(001)-oriented IrGe surface [Pnma] by r²SCAN -> work function 4.67 eV